First-principles data

Calculations on Ti3RhGe2 (Immm) with r2SCAN yield a volume of the conventional unit cell of 188.2 Å³ and a number of atoms in the cell of 12.

With r2SCAN, we obtain for lead nickelate (R3c) a volume of the conventional unit cell (hexagonal axes, Z = 6) of 350.7 Å³ and a volume per atom of 11.69 Å³.

With MACE-MPA-0+D3(BJ) (machine-learned potential), we obtain for SrTeSO6 (R3) a volume of the conventional unit cell (hexagonal axes, 27 atoms) of 561.3 Å³.

With r2SCAN, we obtain for Ca2N2Br (C2/c) a unit cell volume of 362.2 Å³, a number of atoms in the cell of 20 and a volume per atom of 18.11 Å³.

Calculations on Cs2ReH9 (P-62m) with r2SCAN yield a unit-cell volume of 569.5 Å³ and a number of atoms in the cell of 36.

With r2SCAN+rVV10, we obtain for ZnAl2GeSe6 (P-4) a unit cell volume of 1962 Å³ and a number of atoms in the cell of 80.

With MACE-MPA-0+D3(BJ) (machine-learned potential), we obtain for Ga6P4SbAs (Cm) a cell volume of 524.6 Å³ and a number of atoms in the cell of 24.

With MACE-MPA-0 (machine-learned potential), we obtain for Al6N4AsP (Cm) a cell volume V (Z = 2) of 322.3 Å³ and a volume per atom of 13.43 Å³.

With r2SCAN, we obtain for SrCa2Al2Ge2 (Immm) a unit-cell volume of 362.3 Å³, a number of formula units Z of 2 and a volume per atom of 25.88 Å³.

Calculations on zincblende Si0.5Ge0.5 (F-43m) with SCAN yield a unit cell volume (8 atoms) of 170.6 Å³.

Calculations on KLaTe2 (R-3m) with r2SCAN+rVV10 yield a conventional cell volume (hexagonal axes) of 460.6 Å³ and a number of formula units Z of 3.

Calculations on NbSeOF7 (Pnma) with r2SCAN+rVV10 yield a cell volume of 589.2 Å³ and a number of atoms in the cell of 40.

Calculations on AgScS2 (P3m1) with PET-OMAD-S (machine-learned potential) yield a cell volume V of 80.18 Å³ and a number of formula units Z of 1.

With AM05, we obtain for BaAg2HfS4 (I222) a volume of the unit cell (16 atoms) of 391.2 Å³ and a volume per atom of 24.45 Å³.

Calculations on Ti2WPd (P4/mmm) with HSE06 yield a unit cell volume (4 atoms) of 62.67 Å³ and a volume per atom of 15.67 Å³.

With PBEsol, we obtain for CoPt5Si3 (I-4m2) a cell volume V (18 atoms) of 263.5 Å³ and a volume per atom of 14.64 Å³.